| compound | space group | theory | result |
|---|---|---|---|
| Cs2CoSe2F | P-3m1 | PET-OMat-S (machine-learned potential) | unit cell volume 151.0 Å³; number of atoms in the cell 6 |
| Al2Fe3Ge | P-3m1 | GGA-PBEsol | volume of the conventional unit cell 68.27 Å³; number of formula units Z 1 |
| InBi3N4 | I4/mmm | PET-OMAD-S (machine-learned potential) | cell volume (16 atoms) 248.2 Å³; volume per atom 15.51 Å³ |
| copper silver sulfide | Cmcm | r²SCANh | unit cell volume (Z = 4) 232.2 Å³ |
| K3BrI2 | P-3m1 | GGA-PBE | cell volume V 257.9 Å³; number of atoms in the cell 6 |
| Ti5Zr3Si8 | Pmm2 | GGA-PBE | unit cell volume 258.4 Å³; number of formula units Z 1 |
| SrPdSi3 | I4mm | r2SCAN meta-GGA | cell volume V 186.0 Å³; number of atoms in the cell 10 |
| ordered In0.8Al0.2As | R3m | r2SCAN meta-GGA | cell volume (hexagonal axes, 30 atoms) 819.1 Å³; volume per atom 27.30 Å³ |
| PtSnTiSe6 | P312 | optB88-vdW | unit cell volume 225.1 Å³; number of formula units Z 1; volume per atom 25.01 Å³ |
| AlNaSe2 | C2/m | PET-MAD-S 1.6 (machine-learned potential) | cell volume 492.3 Å³; number of formula units Z 4 |
| Sm2Cu2Cd | P4/mbm | r2SCAN meta-GGA | volume of the conventional unit cell (Z = 2) 218.8 Å³ |
| AgPtCd2 | P4/mmm | r²SCAN+SOC | volume of the unit cell 71.35 Å³; number of atoms in the cell 4; volume per atom 17.84 Å³ |
| PbYPS | P4/mmm | r2SCAN meta-GGA | unit cell volume 98.11 Å³; number of formula units Z 1 |
| LuCo2Ge2 | I4/mmm | HSEsol | unit cell volume 146.0 Å³; number of atoms in the cell 10; volume per atom 14.60 Å³ |
| Hf2Ni3Si4 | Cmce | GGA-PBE | unit-cell volume 489.2 Å³; number of formula units Z 4 |
| LuLaCO | R3m | r2SCAN meta-GGA | cell volume V (hexagonal axes) 198.4 Å³; number of atoms in the cell 12; volume per atom 16.53 Å³ |